Ti5V (Amm2) by r2SCAN (remark: metallic, and in good metals electrons carry most of the heat) → B/G ratio 2.83, P-wave velocity VP 5.77 km/s, transverse elastic wave velocity vt 2.83 km/s, average acoustic velocity 3.18 km/s, characteristic Debye temperature Θ 368 K, minimal lattice thermal conductivity (k_min) 0.96 W/m-K